{"formula": "In3 Nb1 O4", "sg": "Imm2, no. 44", "xc": "GGA-PBEsol", "polycrystalline transverse sound velocity [km/s]": 1.637, "Debye characteristic temperature from elastic data [K]": 204.7}